First-principles data

Y₂ScAl₂ [P4/mbm] by r2SCAN => DOS at EF 0.80 per eV per atom
Mg5Tl2 [Ibam] by r2SCAN => DOS at EF 0.34 per eV per atom
CeRhSn [P-62m] by r2SCAN => DOS at EF 1.43 per eV per atom
LaVGe3 [P63/mmc] by r2SCAN => DOS at EF 0.12 per eV per atom